Task: estimate the r²SCAN result for NiAu2Zn5 (No. 139).
Answer: orbital-resolved DOS at E_F for Ni 3d (eV⁻¹ per Ni atom) 0.43, orbital-resolved DOS at E_F for Au 5d (eV⁻¹ per Au atom) 0.054 and orbital-resolved DOS at E_F for Zn 3d (eV⁻¹ per Zn atom) 0.005